Nb5Se8 (C2/m) by r²SCAN+rVV10 -> average QTAIM charge of Nb 1.37 e, average QTAIM charge of Se -0.86 e
Pd2ZrAl (P4/mmm) by r2SCAN meta-GGA -> ε″ (interband, 0.5 eV) 41, ε″ (interband, 0.75 eV) 24, ε″ (interband, 1 eV) 24, ε″ (interband, 1.25 eV) 27, ε″ (interband, 1.5 eV) 20, ε″ (interband, 2 eV) 11
MgHg2Se3 (Imm2) by HSE06+SOC -> undoped electrical conductivity over relaxation time along the a axis at 600 K 0.00077 ×10¹⁸ per Ω m s, undoped electrical conductivity over relaxation time along the a axis at 900 K 0.026 ×10¹⁸ per Ω m s, intrinsic σ/τ along b at 600 K 0.00060 ×10¹⁸ per Ω m s, intrinsic σ/τ along b at 900 K 0.020 ×10¹⁸ per Ω m s, c-axis electrical conductivity per relaxation time σ/τ of the undoped material at 600 K 0.00060 ×10¹⁸ per Ω m s, c-axis electrical conductivity per relaxation time σ/τ of the undoped material at 900 K 0.021 ×10¹⁸ per Ω m s
Ag5BiO5 (C2/m) by HSE06 hybrid DFT -> calculated bandgap 0.00 eV
Ag2In2S3Se (C2) by HSE06 hybrid DFT -> lowest optical phonon frequency at Γ (imaginary shown as negative) 34.85 cm^-1
CaLa3Co (Pm-3m) by r2SCAN meta-GGA -> intensity reflection coefficient at 450 nm 54 %, intensity reflection coefficient at 550 nm 58 %, intensity reflection coefficient at 633 nm 50 %, intensity reflection coefficient at 650 nm 50 %
CdZnTe2 (P3m1) by r²SCAN and r²SCAN+rVV10 (remark: signs depend on the cell's orientation) -> EO coefficient r33 -5.74 pm/V, EO coefficient r51 1.97 pm/V, EO coefficient r13 1.96 pm/V, EO coefficient r22 0.10 pm/V
La2Pd4SnSb3 (P-4m2) by r2SCAN meta-GGA -> average QTAIM charge of La 1.61 e, average QTAIM charge of Pd -0.75 e, average QTAIM charge of Sn 0.22 e, average QTAIM charge of Sb -0.15 e
Cu2AlGeS4 (I-42m) by r2SCAN meta-GGA -> ε″ (interband, 3 eV) 1.8, ε″ (interband, 5 eV) 6.9
EuYIn (P6_3/mmc), (10-13) facet by r2SCAN meta-GGA -> surface energy per unit area 0.88 J m-2
Cd2OS (P3m1) by r2SCAN meta-GGA -> B0 75 GPa
cubic CaSe(100) covered by trigonal La2O2S(0001) by r²SCAN+rVV10 -> work of separation per unit area 0.707 J m-2, minimum atom–atom distance between film and substrate 2.26 Å, interface dipole -0.722 eV